DFT results

Pt3Au in C2/c, no. 15 by PBE → volume of the unit cell (Z = 4) 259.6 Å³, volume per atom 16.23 Å³
FeP2TeO8 in P-1, no. 2 by r2SCAN+U → volume of the conventional unit cell 338.4 Å³, number of atoms in the cell 24
CaNi4Ge6 in I-42m by r2SCAN+rVV10 → unit cell volume (Z = 2) 340.4 Å³
NaLaTiNbO6 in F-43m by PBEsol → unit cell volume (40 atoms) 482.0 Å³
cementite-type Pd3Si by r²SCAN → cell volume 232.2 Å³, number of atoms in the cell 16
RhAlCu2 in Pmm2, no. 25 by optPBE-vdW → unit cell volume (Z = 2) 107.4 Å³
YAl2Si2 in P-3m1, no. 164 by r²SCAN → conventional cell volume 100.1 Å³, number of atoms in the cell 5
MgMn7O8 in Cm, no. 8 by PBE+U → unit cell volume 438.7 Å³, number of formula units Z 2
TiBiLa2O6 in R3, no. 146 by CHGNet 0.3.0 (machine-learned potential) → unit cell volume (hexagonal axes) 479.2 Å³, number of atoms in the cell 30, volume per atom 15.97 Å³
Sc6SnSe4 in Cmcm, no. 63 by r²SCAN → unit cell volume (Z = 4) 948.6 Å³, volume per atom 21.56 Å³
chalcopyrite-type ZnSiP2 by MACE-MPA-0 (machine-learned potential) → unit cell volume (16 atoms) 313.4 Å³
NbAu4 in I4/m, no. 87 by MACE-MPA-0 (machine-learned potential) → conventional cell volume 177.8 Å³, number of formula units Z 2
AuGe7V16O48 in P1 by r2SCAN+U → cell volume V (72 atoms) 741.6 Å³
TaRuCoAl in P4mm, no. 99 by PBEsol → conventional cell volume 54.55 Å³, number of formula units Z 1
V3PtN in Pm-3m, no. 221 by BEEF-vdW → unit cell volume 61.22 Å³, number of atoms in the cell 5
TiVO4 in P21/c by PBEsol → conventional cell volume 120.1 Å³, number of atoms in the cell 12
CdIn2TeSSe2 in P1 by r²SCAN → volume of the unit cell 212.7 Å³, number of formula units Z 1
Ag5Al in P-62m, no. 189 by PET-OMat-S (machine-learned potential) → volume of the conventional unit cell 104.3 Å³, number of formula units Z 1, volume per atom 17.38 Å³
Nb2Mn3Ir in P6_3/mmc, no. 194 by r²SCAN → unit cell volume 178.4 Å³, number of formula units Z 2, volume per atom 14.87 Å³
AuPt2CoGe2 in P-6m2, no. 187 by MACE-MPA-0 (machine-learned potential) → cell volume (6 atoms) 91.08 Å³, volume per atom 15.18 Å³
RhB in P-6m2 by BLYP → cell volume 22.24 Å³, number of formula units Z 1
In3GaN4 in P3m1 by PBEsol → cell volume (8 atoms) 115.6 Å³, volume per atom 14.45 Å³
WNi3Cu2 in C2/m by r²SCAN → unit cell volume (Z = 24) 1668 Å³
InOF in Fddd, no. 70 by r²SCAN → conventional cell volume (Z = 16) 605.8 Å³